First-principles data

formula  space group  functional  remark  result
cubic Laves phase NbCo2  -  optB88-vdW  -  magnetic moment 0.00 μB/formula unit
Ce2YPaO8  I-4m2  DFT (r2SCAN)  -  total spin moment 0.00 μB/formula unit
Ba6N3Br2F  P-3m1  DFT (r2SCAN)  -  total spin moment per formula unit 0.00 μB
CoRuP  Pnma  DFT (PBEsol)  -  magnetic moment 0.00 μB per formula unit
SrGa  Pm-3m  DFT (r2SCAN)  -  total magnetic moment 0.00 μB/formula unit
hexagonal Laves phase Mn2Co3Ge  -  hybrid DFT (HSE06)  -  total magnetic moment 13.45 μB/formula unit
CsTaW3Se2S6  P6_3/mmc  r2SCAN+rVV10  -  total spin moment per formula unit 0.00 μB
strontium disilicide  P-3m1  DFT (r2SCAN)  -  net magnetic moment 0.00 μB per formula unit
K4CdAs2  R-3m  DFT (r2SCAN)  -  total magnetic moment per formula unit 0.00 μB
LaFeCo2  C2/m  hybrid DFT (HSE06)  another spin order may be lower  net magnetisation 5.90 μB per formula unit
titanium trifluoride  C2/c  r2SCAN+U  -  net magnetisation 1.0 μB per formula unit
Ca3Au2Ga9  Immm  DFT (r2SCAN)  -  magnetic moment 0.00 μB per formula unit
PbMn2I6  C2/m  r2SCAN+D3(BJ)  other calculations of this phase find no net moment  magnetic moment per formula unit 10.00 μB
LiMn3Fe3P4  P-6m2  DFT (r2SCAN)  -  net moment per formula unit 10.04 μB
La2Nb3O9  Imma  DFT (PBEsol)  -  magnetic moment 0.00 μB/formula unit
CdMn3S4  Cmmm  DFT (r2SCAN)  -  total magnetic moment per formula unit 0.00 μB